AuRhZr in No. 107 by DFT-r2SCAN -> density of states at the Fermi level with spin-orbit coupling 0.65 per eV per atom